Calculated properties

DFT-PBE gives rhombohedral Ti5Sb2S3 in No. 166 a cell volume V (hexagonal axes) of 520.5 Å³ and a number of formula units Z of 3.
PET-OMat-S (machine-learned potential) predicts that Gd4MnFe3Si4 in I-42m has a cell volume V (Z = 2) of 441.1 Å³.
MACE-MPA-0 (machine-learned potential) gives cubic NbCrBa2O6 in No. 225 (remark: not the ground state) a cell volume V of 546.4 Å³ and a number of atoms in the cell of 40.
PBE+D3(BJ) gives Al2B3N4P in R3m a cell volume V (hexagonal axes, Z = 3) of 265.4 Å³ and a volume per atom of 8.846 Å³.
DFT-r2SCAN gives Ta4PdPt5 in Amm2 a cell volume V of 319.4 Å³ and a number of atoms in the cell of 20.
DFT-r2SCAN gives orthorhombic Ni3Si2 in No. 43 a cell volume V (40 atoms) of 429.2 Å³.
PET-OMat-S (machine-learned potential) predicts that hexagonal AlAgTi in No. 194 has a cell volume V (Z = 2) of 100.6 Å³.
r2SCAN+rVV10 gives rhombohedral RuMg2LaO6 in No. 148 a cell volume V (hexagonal axes, Z = 3) of 391.8 Å³.
EAM (force field) gives trigonal W2Ta in No. 164 a cell volume V (3 atoms) of 49.42 Å³.
GFN1-xTB (tight binding) predicts that InGa3P4 in Pm has a cell volume V of 185.2 Å³ and a number of atoms in the cell of 8.
DFT-PBEsol gives orthorhombic VKHFBr2 in No. 47 a cell volume V of 124.2 Å³ and a number of formula units Z of 1.
DFT-r2SCAN predicts that hexagonal AlW2C in No. 194 has a cell volume V of 105.4 Å³ and a number of formula units Z of 2.
DFT-r2SCAN predicts that monoclinic InPb2AgS4 in No. 12 has a cell volume V of 374.7 Å³ and a number of atoms in the cell of 16.
DFT-PBEsol predicts that tetragonal PtNb2 in No. 140 has a cell volume V of 207.7 Å³, a number of atoms in the cell of 12 and a volume per atom of 17.31 Å³.
DFT-r2SCAN predicts that tetragonal TlCa3H4 in No. 123 has a cell volume V (8 atoms) of 137.4 Å³.
DFT-r2SCAN predicts that tetragonal Ag4Ni5 in No. 139 has a cell volume V of 244.1 Å³, a number of formula units Z of 2 and a volume per atom of 13.56 Å³.
r2SCAN+rVV10 predicts that trigonal SrSiTeO6 in No. 149 has a cell volume V (9 atoms) of 114.3 Å³.
HSE06+D3 gives orthorhombic SnAg2BaS4 in No. 23 a cell volume V of 381.0 Å³, a number of atoms in the cell of 16 and a volume per atom of 23.81 Å³.
TPSS predicts that tetragonal AlCuPt2 in No. 123 has a cell volume V (4 atoms) of 55.46 Å³.
MACE-MPA-0 (machine-learned potential) predicts that hexagonal Pt2GeSi2 in No. 194 has a cell volume V of 167.2 Å³ and a number of atoms in the cell of 10.
DFT-PBEsol predicts that FeSb2 in Pa-3 has a cell volume V (12 atoms) of 244.4 Å³.
MACE-MPA-0 (machine-learned potential) predicts that monoclinic NbDyO4 in No. 13 has a cell volume V (Z = 2) of 151.6 Å³.
DFT-PBE predicts that cubic Ir3HfB in No. 221 has a cell volume V (Z = 1) of 72.15 Å³.
PBE+D3(BJ) gives rhombohedral BiAgAsCl in No. 160 a cell volume V (hexagonal axes, Z = 3) of 292.5 Å³.